| Compound | Symmetry | System | Functional | Calculated smallest direct gap [eV] |
|---|---|---|---|---|
| stannite Cu2CdSiTe4 | I-42m | -1.2% biaxial strain in the (110) plane | r2SCAN | 0.722 |